Computed values

We ran LDA on BeCdGeS4 (I-4) and found that its conventional cell volume (14 atoms) is 277.7 Å³ and its volume per atom is 19.84 Å³.
When FeNi<sub>3</sub>O<sub>8</sub>Si<sub>2</sub> (No. 26) is calculated with PBE+U, the unit cell volume is 299.3 Å³ and the number of formula units Z is 2.
We ran r2SCAN on Mg<sub>3</sub>O<sub>4</sub>Zn (No. 44) and found that its unit-cell volume (16 atoms) is 177.1 Å³.
When In<sub>2</sub>NbO<sub>5</sub> (No. 9) is calculated with r2SCAN, the unit cell volume is 879.4 Å³ and the number of formula units Z is 8.